First-principles data

Compound, Symmetry, Functional, O K-edge XLD [Mb], Redshift of the first oxygen K-edge peak from the conduction band onset by the Bethe-Salpeter equation [eV]
Ba₂YBiO₆, #225, BSE on r²SCAN, 0.00, 1.5